First-principles data

We ran EAM (force field) on CuCo6Ti5 (Immm) (remark: doubtful: it relaxed to a cell whose proportions differ from the given one's by over 8%; without LO-TO splitting) and found that its top optical phonon is 312 cm-1.
When RbVCl3 (P63/mmc) is calculated with r2SCAN+U+rVV10, the mean Bader basin volume (Rb) is 27.8 Å³, the mean Bader basin volume (V) is 10.8 Å³ and the mean Bader basin volume (Cl) is 29.1 Å³.
We ran N12 on the (11-20) surface of RuLaSbO6 (P312) (d_slab = 10.5 Å) and found that its largest spin moment on one atom is 1.214 μB.
When LiCr3Cl8 (R-3m) is calculated with r2SCAN+U+rVV10, the layer net moment is 11 μB per formula unit, the layer thickness between outermost nuclei is 3.01 Å, the layer strain when freed is 0.0 %, the layer spacing in the crystal is 5.76 Å and the shortest contact between layers is 3.65 Å.
When Bi2Y4AsP (P2/m) is calculated with r2SCAN+rVV10, the unscreened plasma energy of free electrons is 2.42 eV, the least unscreened plasma energy over polarisations is 2.20 eV, the lowest plasmon is 15.59 eV, the sunlight absorbed by an opaque piece is 61 %, the daylight through a 10 nm film is 43 % and the width of hyperbolic range is 0.00 eV.
We ran DFT-r2SCAN on Zn5NiZr (P4/mmm) and found that its interband ε2 (3 eV) is 13 and its interband ε2 (5 eV) is 6.9.
We ran DFT-PBEsol on ThNa2F6 (P-31m) and found that its computed smallest direct gap is 6.846 eV.
When C10H22MgO2 (C2/c) is calculated with r2SCAN+rVV10 shifted to the HSE06 gap, the refractive index at long wavelengths is 1.60, the electronic permittivity is 2.56, the refractive index at 589 nm is 1.62, the birefringence at long wavelengths is 0.030, the birefringence at 589 nm is 0.037 and the Abbe number is 43.
We ran DFT-r2SCAN on Ca2LaMg (I4/mmm) and found that its resistivity times mean free path along worst axis is 108 ×10⁻¹⁶ Ω m².
We ran r2SCAN+U on V2FeO6 (C2/m) and found that its vibrational free energy (50 K) is 74 meV/atom, its vibrational free energy (100 K) is 73 meV/atom, its vibrational free energy (200 K) is 64 meV/atom, its vibrational free energy (298 K) is 49 meV/atom, its vibrational free energy (600 K) is -33 meV/atom and its vibrational free energy (1000 K) is -195 meV/atom.
When Sc4P3 (I-43d) is calculated with DFT-r2SCAN, the reflectance (450 nm) is 38 %, the reflectance (550 nm) is 38 %, the reflectance (633 nm) is 37 % and the reflectance (650 nm) is 37 %.
When Cd4Pd13Pr6 (Im-3m) is calculated with DFT-r2SCAN, the absorption of a small sphere in water (400 to 700 nm) is 16 μm²/μm³ and the absorption of a small sphere in water (700 to 1350 nm) is 5.0 μm²/μm³.
When MnBi4S7 (C2/m) is calculated with DFT-r2SCAN, the mean spins with what they induce (Mn) is 5 μB.
We ran DFT-r2SCAN on Cs2Na2B10O17 (C2/c) and found that its hole mass (at 2° from c) is 2.8 m_e, its hole mass (along b) is 8.1 m_e and its hole mass (at 2° from the normal to the bc plane) is 15 m_e.
We ran DFT-r2SCAN on the (10-11) surface of Ru5Mo2 (R-3m) (d_slab = 9.3 Å) and found that its work function is 4.5 eV.
When C14H16F2N2O3 (P-1) is calculated with r2SCAN+rVV10, the electrons per atom (filled shells, N 2p) is 3.2, the band centre from the valence band top (filled shells, N 2p) is -5.29 eV, the electrons per atom (filled shells, F 2p) is 5.2 and the band centre from the valence band top (filled shells, F 2p) is -6.83 eV.
We ran SevenNet-l3i5 (machine-learned potential) on GaTaZr (P4/nmm) and found that its energy of formation is -0.4 eV/atom.
When Pd12Mn3Ti (P4/mmm) is calculated with DFT-r2SCAN, the computed band gap is 0.0 eV.
When Ga4As3N (Pm-3m) is calculated with LAK, the volume is 18 Å³/atom.
We ran Boltzmann equation in PET-MAD, on a structure that the potential relaxed and DFT didn't, with K's mass set to 23 on KAgAl2O4 (P-3m1) (temperature: 300, mass of: K, mass: 23.0) and found that its share of the lattice thermal conductivity that is tunnelling between modes at 300 K by the Boltzmann equation in a learned potential, with one element's mass changed is 1.47 %, its share of the heat-carrying phonons' scattering that is by four-phonon collisions at 300 K by the Boltzmann equation in a learned potential, with one element's mass changed is 5.8 %, its free path beyond which half of the heat is carried at 300 K by the Boltzmann equation in a learned potential, with one element's mass changed is 26.1 nm, its lattice thermal conductivity along a at 300 K by the Boltzmann equation in a learned potential, with one element's mass changed is 28.81 W/(m K), its lattice thermal conductivity along b at 300 K by the Boltzmann equation in a learned potential, with one element's mass changed is 28.81 W/(m K) and its lattice thermal conductivity along c at 300 K by the Boltzmann equation in a learned potential, with one element's mass changed is 10.55 W/(m K).
We ran r2SCAN+rVV10 on MoWTeSe3 (P3m1) and found that its bulk over shear modulus is 1.38, its longitudinal sound speed is 3.42 km/s, its transverse sound speed is 2.08 km/s, its mean sound speed is 2.30 km/s, its Debye temperature is 245 K and its minimum lattice thermal conductivity is 0.54 W/(m K).
We ran DFT-r2SCAN on Ag6NbF12 (R-3) and found that its elastic constant (C11) is 55.5 GPa, its elastic constant (C12) is 46.1 GPa, its elastic constant (C13) is 35.0 GPa, its elastic constant (C33) is 55.3 GPa, its elastic constant (C44) is 2.7 GPa and its elastic constant (C14) is 0.3 GPa.
We ran DFT-r2SCAN on Zn8Mg3Ca3 (Immm) and found that its reflectance (450 nm) is 67 %, its reflectance (550 nm) is 73 %, its reflectance (633 nm) is 77 % and its reflectance (650 nm) is 77 %.
When Mn4MoNb (F-43m) is calculated with DFT-r2SCAN, the bulk modulus is 117 GPa.
When Cl on O's site in B-type Sc2O3 (C2/m) (site 2a at 0 0 0) is calculated with r2SCAN with HSE06 band edges (remark: further charges may be stable), the unpaired electrons (charge +1) is 0.00 and the unpaired electrons (charge 0) is 1.
When Bi2Ni2ZrMg (I-42d) is calculated with r2SCAN + spin-orbit coupling, the r2SCAN gap with the coupling is 0.28 eV.
When amorphous In87Ge13 oxide is calculated with r2SCAN+rVV10 (remark: a learned potential made the glass), the harmonic heat capacity (100 K) is 0.170 J/(g K), the harmonic heat capacity (150 K) is 0.245 J/(g K), the harmonic heat capacity (200 K) is 0.301 J/(g K), the harmonic heat capacity (250 K) is 0.343 J/(g K), the harmonic heat capacity (300 K) is 0.372 J/(g K) and the harmonic heat capacity (400 K) is 0.410 J/(g K).
When C substituting for O (CO) in delafossite GaCuO2 (R-3m) is calculated with DFT-HSE06 (remark: further charges may be stable), the transition level above valence band (0/-1) is 0.99 eV, the transition level below conduction band (0/-1) is 1.46 eV, the transition level above valence band (-1/-2) is 1.58 eV and the transition level below conduction band (-1/-2) is 0.87 eV.
When A15 Fe is calculated with DFT-PBEsol, the plasma energy (carriers by spin, majority) is 2.1 eV, the states at Fermi level (carriers by spin, majority) is 0.55 per eV per atom, the electron phonon coupling lambda (carriers by spin, majority) is 0.24, the transport electron phonon coupling (carriers by spin, majority) is 0.30, the plasma energy (carriers by spin, minority) is 2.1 eV and the states at Fermi level (carriers by spin, minority) is 0.17 per eV per atom.
We ran r2SCAN with HSE06 band edges on Zn substituting for Ga (ZnGa) in GaI3O9 (P63) (remark: further charges may be stable) and found that its zero phonon line (electron capture at charge 0) is 3.64 eV, its relaxation energy (electron capture at charge 0) is 0.99 eV, its mean phonon energy (electron capture at charge 0) is 50 meV, its lower bound on the Huang Rhys factor (electron capture at charge 0) is 19.6, its classical barrier to nonradiative capture (electron capture at charge 0) is 1.78 eV and its emission peak if radiative (electron capture at charge 0) is 2.65 eV.
When a V2O5(001)/La2O2Te(101) junction is calculated with r2SCAN+rVV10 with HSE06 band edges, the valence offset (film less substrate) is -2.77 eV and the conduction offset (film less substrate) is -2.56 eV.
We ran DFT-PBEsol on Sn4K4As2SbP (Cm) and found that its energy of formation is -0.4 eV/atom.